compound; symmetry; theory; remark; result
CMn3P; No. 63; SevenNet-l3i5 (machine-learned potential); doubtful: it relaxed to a cell whose proportions differ from the given one's by over 8%; unit cell volume (Z = 4) 204.8 Å³
InLuO3; No. 74; DFT (r2SCAN); -; volume of the unit cell (20 atoms) 263.7 Å³
L12 Cu3Pd; No. 221; OFR2; -; conventional cell volume (4 atoms) 48.88 Å³
Be2SSe4Zn3; No. 8; DFT (PBEsol); -; volume of the conventional unit cell (Z = 2) 387.0 Å³
Ag2ZnSiS4; I-4; r2SCAN+rVV10; -; cell volume V (Z = 2) 327.5 Å³
Cl2CrF; No. 71; r2SCAN+U+rVV10; -; "cell volume 150.5 Å³; number of atoms in the cell 8; volume per atom 18.81 Å³"
BeSe2TeZn2; No. 156; hybrid DFT (HSE06); -; unit cell volume (Z = 2) 274.7 Å³
CoFe2S6; P21; r2SCAN+rVV10; -; "volume of the conventional unit cell 245.5 Å³; number of atoms in the cell 18; volume per atom 13.64 Å³"
GeMg2Se4; No. 82; HSE06+D3; -; unit cell volume (14 atoms) 346.1 Å³
Mn2Co2Al7; C2/m; BEEF-vdW; doubtful; "unit-cell volume 299.3 Å³; number of atoms in the cell 22"
Sr3CaAu2O4Cl2; Pm; hybrid DFT (HSE06); -; "volume of the unit cell 257.7 Å³; number of formula units Z 1; volume per atom 21.47 Å³"
Lu5SSe4; No. 139; r2SCAN+D3(BJ); -; "unit cell volume 424.8 Å³; number of formula units Z 2; volume per atom 21.24 Å³"
Sm3Si6N11; P4bm; DFT (r2SCAN); -; "unit cell volume 486.0 Å³; number of formula units Z 2; volume per atom 12.15 Å³"
HgZnS2; Cm; Stillinger-Weber (force field); -; "unit cell volume 536.3 Å³; number of formula units Z 6"
Bi2SnZn; No. 122; r2SCAN+SOC; -; "cell volume V 561.2 Å³; number of atoms in the cell 16"
B2CoO6Sn; No. 148; PET-OMat-S (machine-learned potential); -; "unit cell volume (hexagonal axes) 298.9 Å³; number of atoms in the cell 30; volume per atom 9.962 Å³"
PtCu2; P-3m1; PET-OMat-S (machine-learned potential); -; "cell volume V 39.95 Å³; number of atoms in the cell 3; volume per atom 13.32 Å³"
Sr7Fe2O10; R-3m; r2SCAN+U; -; unit cell volume (hexagonal axes, Z = 3) 902.3 Å³
BrCl7Ni3; No. 8; r2SCAN+U+rVV10; -; volume of the conventional unit cell (Z = 2) 464.0 Å³
Pd; Fm-3m; DFT (PBEsol); -; "unit cell volume 58.17 Å³; number of atoms in the cell 4"
FePt3Co12; P4/mmm; MACE-MPA-0 (machine-learned potential); -; volume of the unit cell (16 atoms) 192.3 Å³
FH5Rb2Si; No. 107; DFT (PBEsol); -; "unit cell volume 266.2 Å³; number of formula units Z 2"
K2MgSn; P63/mmc; HSE06+D3; -; unit-cell volume (8 atoms) 266.4 Å³
MgPt5Ag2; I4/mmm; DFT (PBEsol); -; "unit cell volume (Z = 2) 245.5 Å³; volume per atom 15.35 Å³"